At the PET-MAD-S 1.6 (machine-learned potential) level, HfMo2N4Nb (P2/m, no. 10) shows a volume of the unit cell (8 atoms) of 85.48 Å³. At the EAM (force field) level, CoCu3 (C2/m, no. 12) shows a volume of the unit cell (8 atoms) of 93.22 Å³ and a volume per atom of 11.65 Å³. At the r2SCAN level, monoclinic Cu2S3Si shows a volume of the unit cell of 418.1 Å³ and a number of formula units Z of 4. At the r2SCAN level, La2OSc2SiSn (C2/m, no. 12) shows a volume of the unit cell (28 atoms) of 645.7 Å³. At the HSEsol level, In6PSbTe4 (C2/m, no. 12) shows a volume of the unit cell (Z = 2) of 644.2 Å³ and a volume per atom of 26.84 Å³. At the r2SCAN+rVV10 level, Bi2GeMg (P3m1, no. 156) shows a volume of the unit cell (Z = 4) of 473.4 Å³. According to WC, zinc-blende GaN (F-43m) has a volume of the unit cell of 92.35 Å³, a number of formula units Z of 4 and a volume per atom of 11.54 Å³. According to r2SCAN, Ta3ReSb12O32 (P1) has a volume of the unit cell (Z = 1) of 637.9 Å³. At the EAM (force field) level, Pd3W (Fmmm, no. 69) shows a volume of the unit cell of 251.8 Å³ and a number of formula units Z of 4. According to SevenNet-l3i5 (machine-learned potential), HgS2Zn (P3m1, no. 156) has a volume of the unit cell of 94.07 Å³ and a number of atoms in the cell of 4. At the r2SCAN level, Ba2N8Si5 (Pmn2_1, no. 31) shows a volume of the unit cell (30 atoms) of 378.3 Å³. According to r2SCAN+rVV10, B2Bi2CaO7 (Pnma, no. 62) has a volume of the unit cell (48 atoms) of 600.5 Å³. According to vdW-DF-C09, N4WZr3 (Pmm2, no. 25) has a volume of the unit cell (8 atoms) of 90.75 Å³. According to HSE06, NaTe (R3m, no. 160) has a volume of the unit cell (hexagonal axes, 12 atoms) of 389.5 Å³. At the rVV10 level, Bi4CsTe6 (C2/m, no. 12) shows a volume of the unit cell (88 atoms) of 3406 Å³. At the PBEsol level, CoSb2U (P4/nmm, no. 129) (remark: not the ground state) shows a volume of the unit cell (8 atoms) of 162.0 Å³. According to GFN1-xTB (tight binding), AlAs4B3 (Imm2, no. 44) has a volume of the unit cell of 486.1 Å³, a number of atoms in the cell of 32 and a volume per atom of 15.19 Å³. At the Stillinger-Weber (force field) level, 6H-SZn (P6_3mc, no. 186) shows a volume of the unit cell (12 atoms) of 236.9 Å³. According to r2SCAN, BiCu3Te4 (I-42m, no. 121) has a volume of the unit cell (16 atoms) of 458.3 Å³ and a volume per atom of 28.64 Å³. At the r2SCAN+rVV10 level, In2S3 (P6_1, no. 169) shows a volume of the unit cell (Z = 6) of 770.7 Å³. At the PET-MAD-S 1.6 (machine-learned potential) level, Ge3SiW2 (Amm2, no. 38) shows a volume of the unit cell of 175.2 Å³, a number of formula units Z of 2 and a volume per atom of 14.60 Å³. According to PBEsol, NbRuIr2 (P4/mmm) has a volume of the unit cell of 57.97 Å³, a number of atoms in the cell of 4 and a volume per atom of 14.49 Å³. At the r2SCAN level, Co10Ge5Mn4Ta (I4/m, no. 87) shows a volume of the unit cell (40 atoms) of 477.6 Å³. According to PBE+D3(BJ), Al3As3InSb (Ima2, no. 46) has a volume of the unit cell of 823.1 Å³ and a number of formula units Z of 4.